| crystal | space group | method | result |
|---|---|---|---|
| intermetallic Ga₄Al₂Sn | #2 | DFT-r2SCAN | energy above hull 145 meV/atom; cohesive energy 2.97 eV/atom; states at Fermi level 0.37 per eV per atom; unenhanced Sommerfeld coefficient 6.16 mJ/(mol K²); density 5.68 g/cm³; formation energy with spin-orbit coupling 0.147 eV/atom |
| yttrium zirconium germanide (YZrGe) | #139 | DFT-r2SCAN | energy above hull 27 meV/atom; cohesive energy 5.35 eV/atom; states at Fermi level 0.87 per eV per atom; unenhanced Sommerfeld coefficient 6.15 mJ/(mol K²); density 6.09 g/cm³ |